Calculated properties

At the r2SCAN level, CuAu5 [Cmmm] shows an elastic stiffness constant C11 of 169 GPa, an elastic stiffness constant C12 of 137 GPa, an elastic stiffness constant C13 of 157 GPa, an elastic stiffness constant C22 of 173 GPa, an elastic stiffness constant C23 of 143 GPa and an elastic stiffness constant C33 of 172 GPa.
At the r2SCAN level, scheelite-type AgTcO4 [I41/a] shows an elastic stiffness constant C16 of 0.9 GPa.
According to r2SCAN+rVV10, CaSrTeSe [R3m] has an elastic stiffness constant C11 of 79.1 GPa, an elastic stiffness constant C12 of 22.7 GPa, an elastic stiffness constant C13 of 29.6 GPa, an elastic stiffness constant C33 of 73.5 GPa, an elastic stiffness constant C44 of 36.6 GPa and an elastic stiffness constant C14 of 9.7 GPa.
At the r2SCAN level, V7S8 [P-1] shows an elastic stiffness constant C11 of 151 GPa, an elastic stiffness constant C12 of 47.9 GPa, an elastic stiffness constant C13 of 61.1 GPa, an elastic stiffness constant C22 of 159 GPa, an elastic stiffness constant C23 of 66.7 GPa and an elastic stiffness constant C33 of 184 GPa.
At the r2SCAN level, In3Sr3Ba [R-3m] shows an elastic stiffness constant C11 of 45.7 GPa, an elastic stiffness constant C12 of 14.5 GPa, an elastic stiffness constant C13 of 12.5 GPa, an elastic stiffness constant C33 of 50.2 GPa, an elastic stiffness constant C44 of 13.4 GPa and an elastic stiffness constant C14 of 4.0 GPa.
At the r2SCAN level, PtIrRuTi [Pmmm] shows an elastic stiffness constant C44 of 199 GPa, an elastic stiffness constant C55 of 213 GPa and an elastic stiffness constant C66 of 226 GPa.
At the r2SCAN level, Al8La3Sr [R3m] shows an elastic stiffness constant C11 of 127 GPa, an elastic stiffness constant C12 of 32.6 GPa, an elastic stiffness constant C13 of 35.5 GPa, an elastic stiffness constant C33 of 126 GPa, an elastic stiffness constant C44 of 48.8 GPa and an elastic stiffness constant C14 of 3.6 GPa.
At the r2SCAN level, SrRuIrSi2 [I-4m2] shows an elastic stiffness constant C11 of 253 GPa, an elastic stiffness constant C12 of 93.1 GPa, an elastic stiffness constant C13 of 48.4 GPa, an elastic stiffness constant C33 of 105 GPa, an elastic stiffness constant C44 of 78.7 GPa and an elastic stiffness constant C66 of 122 GPa.
According to r2SCAN+rVV10, indium(III) bromide [C2/m] has an elastic stiffness constant C44 of 5.7 GPa, an elastic stiffness constant C55 of 5.7 GPa, an elastic stiffness constant C66 of 12.4 GPa, an elastic stiffness constant C15 of 0.8 GPa, an elastic stiffness constant C25 of -1.5 GPa and an elastic stiffness constant C35 of -0.3 GPa.
At the r2SCAN level, V2WSi6 [C222] shows an elastic stiffness constant C44 of 162 GPa, an elastic stiffness constant C55 of 160 GPa and an elastic stiffness constant C66 of 175 GPa.
According to r2SCAN, Ca6Au5Ga [Immm] has an elastic stiffness constant C11 of 90.9 GPa, an elastic stiffness constant C12 of 38.4 GPa, an elastic stiffness constant C13 of 31.6 GPa, an elastic stiffness constant C22 of 83.2 GPa, an elastic stiffness constant C23 of 41.7 GPa and an elastic stiffness constant C33 of 87.0 GPa.
According to r2SCAN, Cu4MgGe2 [R-3m] has an elastic stiffness constant C11 of 180 GPa, an elastic stiffness constant C12 of 91.3 GPa, an elastic stiffness constant C13 of 59.7 GPa, an elastic stiffness constant C33 of 97.4 GPa, an elastic stiffness constant C44 of 16.1 GPa and an elastic stiffness constant C14 of 16.5 GPa.
At the r2SCAN+U level, Nb2NiTe2O10 [P-1] shows an elastic stiffness constant C11 of 147 GPa, an elastic stiffness constant C12 of 30.2 GPa, an elastic stiffness constant C13 of 31.4 GPa, an elastic stiffness constant C22 of 148 GPa, an elastic stiffness constant C23 of 16.3 GPa and an elastic stiffness constant C33 of 178 GPa.
At the r2SCAN level, Ag2MgSc2 [P4/mbm] shows an elastic stiffness constant C11 of 104 GPa, an elastic stiffness constant C12 of 62.7 GPa, an elastic stiffness constant C13 of 61.6 GPa, an elastic stiffness constant C33 of 95.4 GPa, an elastic stiffness constant C44 of 19.8 GPa and an elastic stiffness constant C66 of 28.5 GPa.
At the r2SCAN level, Co4MnTi3 [R-3m] shows an elastic stiffness constant C11 of 301 GPa, an elastic stiffness constant C12 of 98.9 GPa, an elastic stiffness constant C13 of 93.6 GPa, an elastic stiffness constant C33 of 305 GPa, an elastic stiffness constant C44 of 92.4 GPa and an elastic stiffness constant C14 of -9.4 GPa.
According to r2SCAN, GaRuSc2 [P4/mmm] has an elastic stiffness constant C11 of 206 GPa, an elastic stiffness constant C12 of 72.5 GPa, an elastic stiffness constant C13 of 82.7 GPa, an elastic stiffness constant C33 of 142 GPa, an elastic stiffness constant C44 of 74.1 GPa and an elastic stiffness constant C66 of 68.5 GPa.
According to r2SCAN, RhPd9Cu2 [P4/mmm] has an elastic stiffness constant C11 of 228 GPa, an elastic stiffness constant C12 of 160 GPa, an elastic stiffness constant C13 of 160 GPa, an elastic stiffness constant C33 of 226 GPa, an elastic stiffness constant C44 of 88.3 GPa and an elastic stiffness constant C66 of 90.9 GPa.
At the r2SCAN+rVV10 level, Sr3SbAs [P21/c] shows an elastic stiffness constant C11 of 80.5 GPa, an elastic stiffness constant C12 of 20.6 GPa, an elastic stiffness constant C13 of 18.6 GPa, an elastic stiffness constant C22 of 60.2 GPa, an elastic stiffness constant C23 of 22.1 GPa and an elastic stiffness constant C33 of 50.0 GPa.
According to r2SCAN, LiYbPb [P-6m2] has an elastic stiffness constant C11 of 89.4 GPa, an elastic stiffness constant C12 of 18.2 GPa, an elastic stiffness constant C13 of 15.0 GPa, an elastic stiffness constant C33 of 74.2 GPa and an elastic stiffness constant C44 of 33.7 GPa.
According to r2SCAN, In4Ag5 [P-1] has an elastic stiffness constant C45 of -0.2 GPa, an elastic stiffness constant C46 of -1.0 GPa and an elastic stiffness constant C56 of -10.4 GPa.
According to r2SCAN, Cu2Li3O4 [C2/m] has an elastic stiffness constant C44 of 33.9 GPa, an elastic stiffness constant C55 of 34.9 GPa, an elastic stiffness constant C66 of 57.3 GPa, an elastic stiffness constant C15 of -50.7 GPa, an elastic stiffness constant C25 of -14.0 GPa and an elastic stiffness constant C35 of -21.2 GPa.
According to r2SCAN, Ga2Y6O [P21/c] has an elastic stiffness constant C44 of 55.0 GPa, an elastic stiffness constant C55 of 35.2 GPa, an elastic stiffness constant C66 of 37.0 GPa, an elastic stiffness constant C15 of -1.7 GPa, an elastic stiffness constant C25 of 1.8 GPa and an elastic stiffness constant C35 of 2.6 GPa.
According to r2SCAN, PtPd5Mn4 [C2/m] has an elastic stiffness constant C11 of 264 GPa, an elastic stiffness constant C12 of 114 GPa, an elastic stiffness constant C13 of 89.2 GPa, an elastic stiffness constant C22 of 214 GPa, an elastic stiffness constant C23 of 126 GPa and an elastic stiffness constant C33 of 266 GPa.
At the r2SCAN level, Al8CuRh2 [C2/m] shows an elastic stiffness constant C44 of 37.1 GPa, an elastic stiffness constant C55 of 69.5 GPa, an elastic stiffness constant C66 of 29.3 GPa, an elastic stiffness constant C15 of 1.3 GPa, an elastic stiffness constant C25 of -6.7 GPa and an elastic stiffness constant C35 of 9.0 GPa.